Computed values

[DFT-r2SCAN] MgIrSn4 (I4/mcm, no. 140): net moment = 0.00 μB per atom
[DFT-r2SCAN] MgNiO2 (C2/m, no. 12): net moment = 0.17 μB per atom
[r2SCAN+rVV10] TlZr2N2 (I4/mmm, no. 139): net moment = 0.00 μB per atom
[DFT-r2SCAN] RaBaCuSi (Pmmn): net moment = 0.00 μB per atom
[DFT-r2SCAN] YbPt (Cmcm, no. 63): net moment = 0.00 μB per atom
[DFT-r2SCAN] Eu2BS3Br (Ama2): net moment = 2.00 μB per atom
[r2SCAN+rVV10] RbTlNi3S4 (Fmm2, no. 42): net moment = 0.00 μB per atom
[r2SCAN+rVV10] Hf2BF2 (P-3m1): net moment = 0.00 μB per atom